Cr(110) on Al2O3(100) (β-gallia structure); r2SCAN+rVV10; separation between the metal and substrate slabs: 2.45 Å